Computed values

Calculations on rhombohedral MgIn3Sn3 intermetallic (R-3) with DFT-r2SCAN yield a reflectance (450 nm) of 88 %, a reflectance (550 nm) of 87 %, a reflectance (633 nm) of 87 % and a reflectance (650 nm) of 87 %. Calculations on tetragonal Sc2RhIn intermetallic (P4/mmm) with DFT-r2SCAN yield a reflectance (450 nm) of 43 %, a reflectance (550 nm) of 47 %, a reflectance (633 nm) of 50 % and a reflectance (650 nm) of 51 %. Calculations on tetragonal strontium platinum gallium arsenide Sr2Pt4GaAs3 (P-4m2) with DFT-r2SCAN yield a reflectance (450 nm) of 39 %, a reflectance (550 nm) of 49 %, a reflectance (633 nm) of 52 % and a reflectance (650 nm) of 53 %. Calculations on VRhIrZn (F-43m) with DFT-r2SCAN yield a reflectance (450 nm) of 61 %, a reflectance (550 nm) of 56 %, a reflectance (633 nm) of 58 % and a reflectance (650 nm) of 58 %. Calculations on rhombohedral ScHfZr2 intermetallic (R3m) with DFT-r2SCAN yield a reflectance (450 nm) of 53 %, a reflectance (550 nm) of 56 %, a reflectance (633 nm) of 58 % and a reflectance (650 nm) of 58 %. With DFT-r2SCAN, we obtain for tetragonal calcium platinum phosphide CaPt3P (P4/nmm) a reflectance (450 nm) of 55 %, a reflectance (550 nm) of 55 %, a reflectance (633 nm) of 58 % and a reflectance (650 nm) of 58 %. Calculations on orthorhombic Nb2Ru5Ir intermetallic (Pbam) with DFT-r2SCAN yield a reflectance (450 nm) of 70 %, a reflectance (550 nm) of 60 %, a reflectance (633 nm) of 58 % and a reflectance (650 nm) of 59 %. With DFT-r2SCAN, we obtain for tetragonal YScRhPt intermetallic (P4mm) a reflectance (450 nm) of 30 %, a reflectance (550 nm) of 49 %, a reflectance (633 nm) of 59 % and a reflectance (650 nm) of 61 %. Calculations on HfGaSn (Cmcm) with DFT-r2SCAN yield a reflectance (450 nm) of 54 %, a reflectance (550 nm) of 57 %, a reflectance (633 nm) of 57 % and a reflectance (650 nm) of 56 %. Calculations on orthorhombic barium copper silicide BaCu2Si3 (Cmcm) with DFT-r2SCAN yield a reflectance (450 nm) of 46 %, a reflectance (550 nm) of 49 %, a reflectance (633 nm) of 51 % and a reflectance (650 nm) of 51 %. With DFT-r2SCAN, we obtain for hexagonal ScAuAl intermetallic (P-62m) a reflectance (450 nm) of 50 %, a reflectance (550 nm) of 53 %, a reflectance (633 nm) of 54 % and a reflectance (650 nm) of 55 %. With DFT-r2SCAN, we obtain for BaIr2Zn (R-3m) a reflectance (450 nm) of 41 %, a reflectance (550 nm) of 41 %, a reflectance (633 nm) of 48 % and a reflectance (650 nm) of 50 %. With DFT-r2SCAN, we obtain for trigonal cesium rubidium thallium fluoride Cs3RbTl2F9 (P-3m1) a reflectance (450 nm) of 3 %, a reflectance (550 nm) of 4 %, a reflectance (633 nm) of 4 % and a reflectance (650 nm) of 4 %. With DFT-r2SCAN, we obtain for rhombohedral V3W3Al2 intermetallic (R32) a reflectance (450 nm) of 57 %, a reflectance (550 nm) of 58 %, a reflectance (633 nm) of 59 % and a reflectance (650 nm) of 60 %. Calculations on orthorhombic Cu2Zn3 intermetallic (Imma) with DFT-r2SCAN yield a reflectance (450 nm) of 62 %, a reflectance (550 nm) of 78 %, a reflectance (633 nm) of 84 % and a reflectance (650 nm) of 84 %. Calculations on tetragonal lanthanum magnesium rhodium silicide La2MgRh4Si3 (P-4m2) with DFT-r2SCAN yield a reflectance (450 nm) of 48 %, a reflectance (550 nm) of 48 %, a reflectance (633 nm) of 49 % and a reflectance (650 nm) of 49 %.